DFT results

compound; space group; functional; result
CsInSn2Te6; P1; HSEsol; unit cell volume (Z = 1) 402.1 Å³
ordered Sn0.0625Ge0.0625Si0.875; Amm2, No. 38; DFT-PBE; "unit cell volume 685.2 Å³; number of atoms in the cell 32"
Al3BN2As2; Cm; DFT-PBEsol; "volume of the conventional unit cell 222.4 Å³; number of atoms in the cell 16"
CdY2F8; P2_1/c, No. 14; DFT-r2SCAN; "unit cell volume 290.6 Å³; number of atoms in the cell 22; volume per atom 13.21 Å³"
Fe3Rb2Te4; P2, No. 3; r2SCAN+rVV10; "cell volume (9 atoms) 268.3 Å³; volume per atom 29.81 Å³"
Ir2NiCa7O12; R32, No. 155; PBE+U; "cell volume V (hexagonal axes) 840.2 Å³; number of atoms in the cell 66; volume per atom 12.73 Å³"
PtPoO4; Pbcn; r2SCAN+rVV10; "unit cell volume (24 atoms) 295.4 Å³; volume per atom 12.31 Å³"
NbScY2O7; Cm, No. 8; SevenNet-l3i5 (machine-learned potential); conventional cell volume (22 atoms) 358.1 Å³
Zn2Ba3Sb4; C2/m, No. 12; LDA+U; "unit cell volume 561.6 Å³; number of atoms in the cell 18; volume per atom 31.20 Å³"
L12 Ir3Ta; -; r2SCAN+SOC; "unit cell volume 59.21 Å³; number of atoms in the cell 4"
Al3Mn4Ti2; I4/mmm, No. 139; DFT-r2SCAN; "cell volume (18 atoms) 264.6 Å³; volume per atom 14.70 Å³"
NiYBaO4; Cmcm, No. 63; r2SCAN+U; "volume of the unit cell 367.6 Å³; number of formula units Z 4"
Hg2Rh; I4/mmm, No. 139; DFT-r2SCAN; "unit-cell volume (6 atoms) 112.9 Å³; volume per atom 18.81 Å³"
Hg4AgAl3; P4/mmm; HSEsol+SOC; "cell volume V (8 atoms) 152.0 Å³; volume per atom 19.00 Å³"
AlK2O2F; P-3m1, No. 164; BEEF-vdW; "volume of the unit cell 80.77 Å³; number of atoms in the cell 6"
Al4As3Sb; P-4m2; PET-OMat-S (machine-learned potential); "conventional cell volume 201.0 Å³; number of atoms in the cell 8"